Simulation summary

When C₁₀H₁₁NO₄S in P1̄ is calculated with r²SCAN+rVV10, the energy spacing of the two uppermost valence bands is 0.14 eV.